r2SCAN+rVV10 predicts that Rb2Ba(SeO3)2 in R-3m has an energy above the ground-state hull of 94 meV atom⁻¹, an atomization energy per atom of 4.15 eV per atom and a mass density of 3.17 g/cm³.
HSE12s gives LaIr2GeSi in I4mm a mean density of states in a window of roughly ±0.2 eV centred on EF of 0.256 states/eV per atom.
r2SCAN gives TiTaPt2 in P4/mmm an imaginary dielectric function ε2 (interband only) at 0.5 eV of 16, an imaginary dielectric function ε2 (interband only) at 0.75 eV of 16, an imaginary dielectric function ε2 (interband only) at 1 eV of 24, an imaginary dielectric function ε2 (interband only) at 1.25 eV of 32, an imaginary dielectric function ε2 (interband only) at 1.5 eV of 36 and an imaginary dielectric function ε2 (interband only) at 2 eV of 27.
r2SCAN+rVV10 predicts that Rb2OsBr4F2 in C2/m has a size of the Br NMR quadrupolar coupling CQ of 281 MHz, a highest ν_NQR(Br) of 142 MHz, an electric field gradient Vzz at F of 12.0 ×10²¹ V/m² and a (Vxx − Vyy)/Vzz at the F site of 0.02.
r2SCAN+rVV10 predicts that Hf3Po2 in I4/mmm has an electronic density of states at the Fermi level N(EF) of 0.58 per eV per atom.
SevenNet-l3i5 (machine-learned potential) predicts that MgCaZn3O5 in Imm2 has a shear modulus (VRH average) of 27.23 GPa, a Young's modulus (Voigt–Reuss–Hill average) of 75.52 GPa, a polycrystalline Poisson's ratio ν (Hill average) of 0.387, a polycrystalline longitudinal elastic wave velocity vl of 5.895 km s⁻¹, a transverse sound velocity vt of the polycrystalline aggregate of 2.534 km s⁻¹ and a ΘD (elastic) of 359.5 K.
r2SCAN gives Cd2ZnO3 in Imm2 a mh* along b of 1.4 m_0, a m*h,∥c of 1.7 m_0 and an a-axis hole mass mh,a of 2.3 m_0.
r2SCAN+U+rVV10 gives Rb2MnCl4 in I4/mmm an elastic constant C11 of 48.4 GPa, an elastic constant C12 of 11.1 GPa, an elastic constant C13 of 15.0 GPa, an elastic constant C33 of 49.3 GPa, an elastic constant C44 of 5.9 GPa and an elastic constant C66 of 13.4 GPa.
r2SCAN predicts that La2Ni4SnGe3 in P-4m2 has an elastic constant C11 of 192 GPa, an elastic constant C12 of 59.8 GPa, an elastic constant C13 of 94.0 GPa, an elastic constant C33 of 166 GPa and an elastic constant C66 of 41.3 GPa.
HSE06 gives F on O's site next to a vacancy of Si in α-quartz SiO2 in P3221 (remark: shallow levels aren't counted) a max. stable charge state of 1 e.
PBEsol predicts that Pt5NiSi3 in Amm2 has a bulk modulus B0 of 224 GPa.
r2SCAN+rVV10 with HSE06 band edges predicts that tetragonal MoO2 (001) on a tetragonal BAsO4 (100) substrate (remark: this method failed a lab check: a barrier's change between two metals on one substrate) has an n-type SBH of 2.65 eV and a p-type SBH of 4.10 eV.